TaNbW2S4Se4 (space group #6) (2 + 2 superlattice) was studied in r²SCAN+D3(BJ), where its formation energy equals -0.94 eV/atom.
tantalum germanide (TaGe) (space group #194) was studied in r²SCAN, where its theoretical band-gap energy equals 0.00 eV.